GeHf2Ni in P21/m, No. 11 by r2SCAN meta-GGA => hull distance 39 meV/atom, cohesion energy 5.97 eV/atom, D(EF) 0.61 per eV per atom, γ_band 5.76 mJ/(mol K²), theoretical density 11.71 g/cm3, SOC-corrected formation energy -0.659 eV/atom